Formula; Space group; Functional; Result
rubidium potassium rhodium fluoride Rb2KRhF6; I4/m, #87; r²SCAN; "2p orbital population per F atom (occupied states) 5.7; F 2p-band center vs. VBM (occupied states) -4.01 eV"
EuGaSn; P63/mmc; r²SCAN; "5d orbital population per Eu atom (occupied states) 1.6; occupied Eu 5d band center relative to the Fermi level -3.27 eV; 4f orbital population per Eu atom (occupied states) 6.9; occupied Eu 4f band center relative to the Fermi level -0.49 eV; 4s orbital population per Ga atom (occupied states) 1.1; occupied Ga 4s band center relative to the Fermi level -6.97 eV"
CuFeO(PO4); Pnma; r²SCAN+U; "2p orbital population per O atom (occupied states) 5.1; O 2p-band center vs. VBM (occupied states) -3.91 eV"
manganese tin ruthenium oxide MnSnRuO6; P42nm, #102; r²SCAN+U; "3d orbital population per Mn atom (occupied states) 4.8; Mn 3d-band center vs. VBM (occupied states) -5.19 eV; 5s orbital population per Sn atom (occupied states) 0.6; Sn 5s-band center vs. VBM (occupied states) -7.89 eV; 5p orbital population per Sn atom (occupied states) 0.8; Sn 5p-band center vs. VBM (occupied states) -5.75 eV"
V-Mo compound VMo15; Cmmm, #65; r²SCAN; "3d orbital population per V atom (occupied states) 3.8; occupied V 3d band center relative to the Fermi level -1.94 eV; 4d orbital population per Mo atom (occupied states) 5.2; occupied Mo 4d band center relative to the Fermi level -2.89 eV"
double perovskite Ba2LiO6Re; -; r²SCAN; "5p orbital population per Ba atom (occupied states) 5.9; Ba 5p-band center vs. VBM (occupied states) -10.29 eV; 5d orbital population per Re atom (occupied states) 3.8; Re 5d-band center vs. VBM (occupied states) -4.59 eV; 2p orbital population per O atom (occupied states) 5.0; O 2p-band center vs. VBM (occupied states) -1.93 eV"
ordered RbI0.6Br0.4; C2/m, #12; r²SCAN+rVV10; "4p orbital population per Rb atom (occupied states) 6.0; Rb 4p-band center vs. VBM (occupied states) -9.36 eV; 5p orbital population per I atom (occupied states) 5.7; I 5p-band center vs. VBM (occupied states) -0.44 eV; 4p orbital population per Br atom (occupied states) 5.8; Br 4p-band center vs. VBM (occupied states) -0.98 eV"
uranium osmium phosphide UOs4P12; Im-3, #204; r²SCAN; "6d orbital population per U atom (occupied states) 2.5; 5f orbital population per U atom (occupied states) 3.1; occupied U 5f band center relative to the Fermi level -0.94 eV; 5d orbital population per Os atom (occupied states) 7.1; occupied Os 5d band center relative to the Fermi level -3.00 eV; 3p orbital population per P atom (occupied states) 3.4"
BaO3Te; Pnma, #62; r²SCAN; "5p orbital population per Ba atom (occupied states) 5.9; Ba 5p-band center vs. VBM (occupied states) -10.93 eV; 5s orbital population per Te atom (occupied states) 1.3; Te 5s-band center vs. VBM (occupied states) -7.96 eV; 5p orbital population per Te atom (occupied states) 2.0; Te 5p-band center vs. VBM (occupied states) -3.98 eV"
Y-Mg-Ag-Cd compound YMgAgCd; F-43m, #216; r²SCAN; "4d orbital population per Y atom (occupied states) 2.8; occupied Y 4d band center relative to the Fermi level -1.62 eV; 4d orbital population per Ag atom (occupied states) 9.8; occupied Ag 4d band center relative to the Fermi level -4.96 eV; 4d orbital population per Cd atom (occupied states) 9.9; occupied Cd 4d band center relative to the Fermi level -9.07 eV"
Ag3InGa2; Pmmn; r²SCAN; "4d orbital population per Ag atom (occupied states) 9.8; occupied Ag 4d band center relative to the Fermi level -5.41 eV; 5s orbital population per In atom (occupied states) 1.2; occupied In 5s band center relative to the Fermi level -5.69 eV; 5p orbital population per In atom (occupied states) 2.2; occupied In 5p band center relative to the Fermi level -4.02 eV"
Sc-Al compound Sc8Al; I4/mmm, #139; r²SCAN; "3d orbital population per Sc atom (occupied states) 1.8; occupied Sc 3d band center relative to the Fermi level -0.89 eV; 3p orbital population per Al atom (occupied states) 2.9; occupied Al 3p band center relative to the Fermi level -1.78 eV"
tantalum niobium indium carbide TaNbInC; P-6m2, #187; r²SCAN; "5p orbital population per In atom (occupied states) 2.2; occupied In 5p band center relative to the Fermi level -3.58 eV; 2p orbital population per C atom (occupied states) 3.2; occupied C 2p band center relative to the Fermi level -5.07 eV"
Hf-Pd-Ga compound Hf3Pd12Ga; P4/mmm, #123; r²SCAN; "5d orbital population per Hf atom (occupied states) 2.7; occupied Hf 5d band center relative to the Fermi level -3.38 eV; 4d orbital population per Pd atom (occupied states) 9.3; occupied Pd 4d band center relative to the Fermi level -3.21 eV; 4s orbital population per Ga atom (occupied states) 1.3; occupied Ga 4s band center relative to the Fermi level -6.25 eV"
Y8PdGe3Te4; R-3m; r²SCAN+rVV10; "4p orbital population per Ge atom (occupied states) 3.3; occupied Ge 4p band center relative to the Fermi level -1.68 eV; 5s orbital population per Te atom (occupied states) 1.7; occupied Te 5s band center relative to the Fermi level -12.10 eV; 5p orbital population per Te atom (occupied states) 4.6; occupied Te 5p band center relative to the Fermi level -3.75 eV"
Ca-Rh-Zn compound Ca2RhZn2; Immm, #71; r²SCAN; "4d orbital population per Rh atom (occupied states) 9.0; occupied Rh 4d band center relative to the Fermi level -1.88 eV; 3d orbital population per Zn atom (occupied states) 10; occupied Zn 3d band center relative to the Fermi level -7.30 eV"